Compound  Space group  Method  Result
NaMoSiO5  C2/c  r2SCAN+U  principal EFG component Vzz at the Na site 1.40 ×10²¹ V/m²; EFG asymmetry (Na) 0.38; Na quadrupolar coupling constant CQ (absolute value) 3.53 MHz; maximum sodium nuclear quadrupole resonance (NQR) frequency 1.81 MHz; principal EFG component Vzz at the Mo site -10.9 ×10²¹ V/m²; EFG asymmetry (Mo) 0.71
AgZnAl2  P4mm  r2SCAN  principal EFG component Vzz at the Ag site 0.45 ×10²¹ V/m²; EFG asymmetry (Ag) 0.00; principal EFG component Vzz at the Zn site -1.34 ×10²¹ V/m²; EFG asymmetry (Zn) 0.00; Zn quadrupolar coupling constant CQ (absolute value) 3.94 MHz; maximum zinc nuclear quadrupole resonance (NQR) frequency 1.18 MHz
Ni2PtAl  P4/mmm  r2SCAN  principal EFG component Vzz at the Ni site 0.92 ×10²¹ V/m²; Ni quadrupolar coupling constant CQ (absolute value) 3.59 MHz; maximum nickel nuclear quadrupole resonance (NQR) frequency 1.79 MHz; principal EFG component Vzz at the Al site 0.66 ×10²¹ V/m²; EFG asymmetry (Al) 0.00
Au2Ga2Bi  I4/mmm  r2SCAN  principal EFG component Vzz at the Ga site -0.85 ×10²¹ V/m²; EFG asymmetry (Ga) 0.00; Ga quadrupolar coupling constant CQ (absolute value) 3.52 MHz; maximum gallium nuclear quadrupole resonance (NQR) frequency 1.76 MHz; principal EFG component Vzz at the Bi site -23.7 ×10²¹ V/m²; EFG asymmetry (Bi) 0.00
MgSn2O2(PO4)2  Fdd2  r2SCAN  principal EFG component Vzz at the P site 2.04 ×10²¹ V/m²; EFG asymmetry (P) 0.67
Ba2Pd3CuGa4  P-4m2  r2SCAN  principal EFG component Vzz at the Ba site 0.74 ×10²¹ V/m²; EFG asymmetry (Ba) 0.17; Ba quadrupolar coupling constant CQ (absolute value) 4.24 MHz; maximum barium nuclear quadrupole resonance (NQR) frequency 2.13 MHz; principal EFG component Vzz at the Cu site 3.60 ×10²¹ V/m²; EFG asymmetry (Cu) 0.00
KCoNp2S4  Cmcm  r2SCAN  principal EFG component Vzz at the K site -0.66 ×10²¹ V/m²; EFG asymmetry (K) 0.59; K quadrupolar coupling constant CQ (absolute value) 0.958 MHz; maximum potassium nuclear quadrupole resonance (NQR) frequency 0.506 MHz; principal EFG component Vzz at the Co site 3.70 ×10²¹ V/m²; EFG asymmetry (Co) 0.03
CsLiSrI4  P21/m  r2SCAN+rVV10  principal EFG component Vzz at the Cs site -4.18 ×10²¹ V/m²; EFG asymmetry (Cs) 0.16; Cs quadrupolar coupling constant CQ (absolute value) 0.347 MHz; maximum cesium nuclear quadrupole resonance (NQR) frequency 0.074 MHz; principal EFG component Vzz at the Li site -0.023 ×10²¹ V/m²; EFG asymmetry (Li) 0.34
Zr3TiZn8  R3m  r2SCAN  principal EFG component Vzz at the Ti site -0.01 ×10²¹ V/m²
BaCuTe2O7  Ama2  r2SCAN  principal EFG component Vzz at the Ba site -9.99 ×10²¹ V/m²; EFG asymmetry (Ba) 0.78; Ba quadrupolar coupling constant CQ (absolute value) 57.0 MHz; maximum barium nuclear quadrupole resonance (NQR) frequency 31.3 MHz; principal EFG component Vzz at the Cu site -11.2 ×10²¹ V/m²; EFG asymmetry (Cu) 0.08
Zr3CrCo8  R3m  r2SCAN  principal EFG component Vzz at the Cr site 0.27 ×10²¹ V/m²; EFG asymmetry (Cr) 0.00; Cr quadrupolar coupling constant CQ (absolute value) 0.974 MHz; maximum chromium nuclear quadrupole resonance (NQR) frequency 0.487 MHz
LiUO2(AsO4)·4H2O  P4/n  r2SCAN+rVV10  principal EFG component Vzz at the As site -0.87 ×10²¹ V/m²; EFG asymmetry (As) 0.00; As quadrupolar coupling constant CQ (absolute value) 6.58 MHz; maximum arsenic nuclear quadrupole resonance (NQR) frequency 3.29 MHz
Cs4BaV6O18  R3c  r2SCAN  principal EFG component Vzz at the Ba site 1.71 ×10²¹ V/m²; EFG asymmetry (Ba) 0.00; Ba quadrupolar coupling constant CQ (absolute value) 9.77 MHz; maximum barium nuclear quadrupole resonance (NQR) frequency 4.89 MHz
Pd5AgS  P4/mmm  r2SCAN  principal EFG component Vzz at the S site 0.24 ×10²¹ V/m²; EFG asymmetry (S) 0.00; S quadrupolar coupling constant CQ (absolute value) 0.410 MHz; maximum sulfur nuclear quadrupole resonance (NQR) frequency 0.205 MHz
La2Ag2O2TeSe  P4mm  r2SCAN  principal EFG component Vzz at the Ag site -1.71 ×10²¹ V/m²; EFG asymmetry (Ag) 0.41; principal EFG component Vzz at the O site -0.35 ×10²¹ V/m²; EFG asymmetry (O) 0.11; O quadrupolar coupling constant CQ (absolute value) 0.216 MHz; maximum oxygen nuclear quadrupole resonance (NQR) frequency 0.065 MHz
PrGa  Cmcm  r2SCAN  principal EFG component Vzz at the Ga site -2.52 ×10²¹ V/m²; EFG asymmetry (Ga) 0.84; Ga quadrupolar coupling constant CQ (absolute value) 10.4 MHz; maximum gallium nuclear quadrupole resonance (NQR) frequency 5.80 MHz